Simulation summary

## defect chalcopyrite CdGa₂Te₄
DFT-PBE results
volume of the unit cell (14 atoms): 471.3 Å³

## BaP5 (P21/m)
r2SCAN+rVV10 results
volume of the unit cell (12 atoms): 290.2 Å³

## LiMgPtAs (F-43m)
DFT-r2SCAN results
volume of the unit cell: 244.0 Å³
number of formula units Z: 4
volume per atom: 15.25 Å³

## Ni₄PtO₆ (P2/m)
r2SCAN+rVV10 results
volume of the unit cell: 109.7 Å³
number of atoms in the cell: 11
volume per atom: 9.970 Å³

## YLuTa₂O₈ (I4̄)
DFT-HSE06 results
volume of the unit cell: 291.5 Å³
number of formula units Z: 2
volume per atom: 12.15 Å³

## AgTlS₂ (C2/m)
DFT-HSE06 results
remark: doubtful: this method may have relaxed the cell to another structure than the given one
volume of the unit cell (8 atoms): 170.4 Å³

## MnCo₃ (Pmm2)
MEAM (force field) results
volume of the unit cell (Z = 1): 44.77 Å³

## YAu₂Zn (Fm3̄m)
DFT-r2SCAN results
volume of the unit cell (Z = 4): 311.7 Å³

## ZnGa₃Sb₄ (I4̄2m)
r2SCAN+rVV10 results
volume of the unit cell: 449.1 Å³
number of atoms in the cell: 16

## AgB (I4/mmm)
TPSS results
volume of the unit cell (Z = 4): 114.0 Å³

## Fe₂Co₃Ni (P4mm)
DFT-r2SCAN results
volume of the unit cell (Z = 1): 66.58 Å³
volume per atom: 11.10 Å³

## FeTiN₂ (R3̄m)
DFT-r2SCAN results
volume of the unit cell (hexagonal axes): 114.0 Å³
number of formula units Z: 3

## NbRuMo₂ (F4̄3m)
DFT-HSE06 results
volume of the unit cell (16 atoms): 246.5 Å³
volume per atom: 15.40 Å³

## iridarsenite (IrAs₂) (P2₁/c)
DFT-PBE results
volume of the unit cell: 218.0 Å³
number of formula units Z: 4
volume per atom: 18.17 Å³

## Mg₂Fe₃P (R3̄m)
DFT-r2SCAN results
volume of the unit cell (hexagonal axes, Z = 3): 244.4 Å³

## Ca₂Sn₃O₈ (C2/m)
DFT-r2SCAN results
volume of the unit cell (26 atoms): 360.3 Å³
volume per atom: 13.86 Å³